Calculated properties

Task: estimate the DFT-r2SCAN result for hexagonal B6Ir9La2 (P6/mmm, no. 191).
Answer: lanthanum electric field gradient (Vzz) 20.3 ×10²¹ V/m², η of the EFG at La 0.00, La NQCC (absolute value) 101 MHz and highest ν_NQR(La) 21.7 MHz

Task: estimate the r2SCAN+rVV10 result for triclinic C12H20N12Na2NiO18 (P-1, no. 2).
Answer: sodium electric field gradient (Vzz) 0.32 ×10²¹ V/m², η of the EFG at Na 0.47, Na NQCC (absolute value) 0.814 MHz, highest ν_NQR(Na) 0.422 MHz, nickel electric field gradient (Vzz) -23.1 ×10²¹ V/m² and η of the EFG at Ni 0.22